crystal; space group; functional; result
MnVSbO₆; #60; r2SCAN+U; cell volume V (36 atoms) 397.1 Å³
NaH₂PO₄; #43; hybrid DFT (HSE06); "cell volume V (Z = 8) 652.4 Å³; volume per atom 10.19 Å³"
ZnZr; #129; DFT (r2SCAN); "cell volume V 74.29 Å³; number of atoms in the cell 4; volume per atom 18.57 Å³"
Al2PAs; Pmn21; PET-OMAD-S (machine-learned potential); "cell volume V 346.0 Å³; number of atoms in the cell 16"
SnPbO₂; #99; PBE+D3(BJ); cell volume V (4 atoms) 74.61 Å³
Au₂PbP₂; #63; r2SCAN+rVV10; "cell volume V 416.6 Å³; number of formula units Z 4"
ZnGaSbS; #8; DFT (r2SCAN); "cell volume V 195.5 Å³; number of formula units Z 2"
TaNb₂Cr₃N₆; #157; PET-OMat-S (machine-learned potential); cell volume V (Z = 1) 144.3 Å³
ordered PdSn₀.₅Ge₀.₅; #31; DFT (LDA); "cell volume V 136.0 Å³; number of atoms in the cell 8"
LiLa₂AuO₆; #148; DFT (r2SCAN); cell volume V (hexagonal axes, 30 atoms) 369.9 Å³
ordered HgS₀.₂₅Se₀.₅Te₀.₂₅; #121; DFT (PBEsol); "cell volume V (16 atoms) 470.5 Å³; volume per atom 29.41 Å³"
MnP-type FeS; Pnma; r2SCAN+rVV10; cell volume V (Z = 4) 115.7 Å³
Hf₃VCo₂Ge₃; #38; DFT (PBEsol); "cell volume V (18 atoms) 272.7 Å³; volume per atom 15.15 Å³"
VFeF₆; #148; MACE-MPA-0 (machine-learned potential); "cell volume V (hexagonal axes) 360.1 Å³; number of formula units Z 3"
Ca2Au3Ag; Fmmm; PET-OMat-S (machine-learned potential); "cell volume V 1120 Å³; number of atoms in the cell 48"
Na₁₆Pt₇SnH₁₆F₆₄; #12; DFT (r2SCAN); cell volume V (Z = 2) 2380 Å³
TaNbCo₄; #164; DFT (r2SCAN); "cell volume V 155.7 Å³; number of formula units Z 2; volume per atom 12.98 Å³"
BaScPd2; Pmmn; r2SCAN+rVV10; "cell volume V 208.2 Å³; number of formula units Z 2"
Li₂Mg₂Hf₃N₆; #166; DFT (r2SCAN); "cell volume V (hexagonal axes) 833.0 Å³; number of atoms in the cell 78"
Sc3CuO; Cmcm; DFT (r2SCAN); "cell volume V (Z = 4) 321.0 Å³; volume per atom 16.05 Å³"
NaTaF6; Fm-3m; MS2; "cell volume V 597.9 Å³; number of atoms in the cell 32; volume per atom 18.68 Å³"
Ba₂SeS₂; #12; PET-MAD-S 1.6 (machine-learned potential); cell volume V (10 atoms) 313.2 Å³
ErNiSi₃; #65; DFT (r2SCAN); "cell volume V 318.2 Å³; number of formula units Z 4"
Sr₂Sn₃O₈; #186; DFT (r2SCAN); "cell volume V 403.3 Å³; number of atoms in the cell 26"